DFT results

the cesium lanthanum copper sulfide Cs$_2$La$_4$Cu$_4$S$_9$ (C2/m, #12) was studied in r2SCAN+rVV10 shifted to the HSE06 gap, where its refractive index at long wavelengths equals 2.46, its electronic permittivity equals 6.06, its refractive index at 589 nm equals 2.69, its birefringence at long wavelengths equals 0.058, its birefringence at 589 nm equals 0.137 and its onset of direct absorption at 1 per μm equals 2.68 eV. Within PBEsol, Zn2GeSiN4 (Pm) (on the lattice of Zn2SnSiN4) is found to have a calculated band gap of 0.22 eV.